Compound  Symmetry  Functional  Result
cubic KHgF3  Pm-3m  r2SCAN meta-GGA  unit cell volume 92.24 Å³; number of formula units Z 1
trigonal Ti3V3C2N4  P3m1  r2SCAN meta-GGA  unit cell volume (12 atoms) 110.3 Å³; volume per atom 9.190 Å³
HfSiC2  P63mc  WC  unit cell volume (8 atoms) 104.9 Å³
LiAgB2Se4  I-4  DFT (PBEsol)  unit cell volume 288.2 Å³; number of formula units Z 2